- BaWO6Se (space group P2_1/c, monoclinic): r²SCAN + SOC SOC-induced valence-band spin splitting 0.00 meV, valence-band spin-splitting coefficient α 0.00 eV Å, conduction band spin-splitting energy 0.00 meV, spin-splitting coefficient αCB 0.00 eV Å
- PN2H (space group P2/c, monoclinic): r²SCAN + SOC SOC-induced valence-band spin splitting 0.00 meV, valence-band spin-splitting coefficient α 0.00 eV Å, conduction band spin-splitting energy 0.00 meV, spin-splitting coefficient αCB 0.00 eV Å
- CuKC2 (space group P4_2/mmc, tetragonal): r²SCAN + SOC SOC-induced valence-band spin splitting 0.00 meV, valence-band spin-splitting coefficient α 0.00 eV Å, conduction band spin-splitting energy 0.00 meV, spin-splitting coefficient αCB 0.00 eV Å
- In2LiCsBr8 (space group R32, rhombohedral): r²SCAN + SOC SOC-induced valence-band spin splitting 45 meV, valence-band spin-splitting coefficient α 0.24 eV Å, conduction band spin-splitting energy 0.00 meV
- Nb2Ti2Y4O15 (space group Imm2, orthorhombic): r²SCAN + SOC SOC-induced valence-band spin splitting 0.00 meV, conduction band spin-splitting energy 0.00 meV
- H6OF4 (space group P-1, triclinic): r²SCAN + SOC SOC-induced valence-band spin splitting 0.00 meV, valence-band spin-splitting coefficient α 0.00 eV Å, conduction band spin-splitting energy 0.00 meV, spin-splitting coefficient αCB 0.00 eV Å
- AgMgIrF6 (space group P-31c): r²SCAN + SOC SOC-induced valence-band spin splitting 0.00 meV, valence-band spin-splitting coefficient α 0.00 eV Å, conduction band spin-splitting energy 0.00 meV, spin-splitting coefficient αCB 0.00 eV Å
- LiHgO (space group C2/m): r²SCAN + SOC SOC-induced valence-band spin splitting 0.00 meV, valence-band spin-splitting coefficient α 0.00 eV Å, conduction band spin-splitting energy 0.00 meV, spin-splitting coefficient αCB 0.00 eV Å
- Ag2Sr2TeSeF2 (space group P4mm, tetragonal): r²SCAN + SOC SOC-induced valence-band spin splitting 0.00 meV, valence-band spin-splitting coefficient α 0.08 eV Å, conduction band spin-splitting energy 0.00 meV, spin-splitting coefficient αCB 0.07 eV Å
- ZnSc2(SeO3)4 (space group Pc): r²SCAN + SOC SOC-induced valence-band spin splitting 0.00 meV, conduction band spin-splitting energy 20 meV
- AgSbOS (space group P21): r²SCAN + SOC SOC-induced valence-band spin splitting 1 meV, conduction band spin-splitting energy 0.00 meV
- BaLu2Te4 (space group Pnma): r²SCAN + SOC SOC-induced valence-band spin splitting 0.00 meV, valence-band spin-splitting coefficient α 0.00 eV Å, conduction band spin-splitting energy 0.00 meV, spin-splitting coefficient αCB 0.00 eV Å